Within r²SCAN, Fe2Pd4Pt [Immm] is found to have a sizes of spin moments (with spin-orbit coupling, Fe) of 3.40 μB.
Ba2SnBi2 [Immm] was studied in r²SCAN+rVV10, where its formation energy equals -0.9 eV/atom.
Within PET-OMAD-S (machine-learned potential), InAu₂Pd [#119] is found to have a lowest optical phonon at the zone centre (negative if imaginary) of 81.27 cm⁻¹.
Holes in Bi₂Ge₃Se₆ [#160] was studied in HSE06 with spin–orbit coupling, where its Seebeck coefficient at 300 K (doping 1e+18 per cm³) equals -3 μV/K, its Seebeck coefficient at 300 K (doping 1e+19 per cm³) equals -3 μV/K and its Seebeck coefficient at 300 K (doping 1e+20 per cm³) equals -3 μV/K.
Within r²SCAN+rVV10, hafnium diselenide [#164] (temperature: 300) is found to have a lattice thermal conductivity in its best direction at 300 K by the Boltzmann equation in r2SCAN of 11.40 W/(m K), a mean lattice thermal conductivity with one isotope of each element at 300 K by the Boltzmann equation in r2SCAN of 8.41 W/(m K), a share of the heat-carrying phonons' scattering that is by four-phonon collisions at 300 K by the Boltzmann equation in r2SCAN of 6.2 %, a free path beyond which half of the heat is carried at 300 K by the Boltzmann equation in r2SCAN of 69.4 nm, a lattice thermal conductivity along a at 300 K by the Boltzmann equation in r2SCAN of 11.40 W/(m K) and a lattice thermal conductivity along b at 300 K by the Boltzmann equation in r2SCAN of 11.40 W/(m K).
Within r²SCAN shifted to the HSE06 gap, GaGd₄SbS₉ [#41] is found to have a refractive index at long wavelengths of 2.65, an electronic permittivity of 7.00, a refractive index at 589 nm of 2.83, a birefringence at long wavelengths of 0.118, a birefringence at 589 nm of 0.155 and a Abbe number of 11.
Within r²SCAN, IrCo₂Y₅ [#140] is found to have a largest spin moment within a sphere of 1.20 μB and a best other order less best altermagnet of -43 meV per magnetic atom.
Al₅CuTe₈ [#111] was studied in r²SCAN+rVV10, where its electron effective mass equals 0.48 m_e.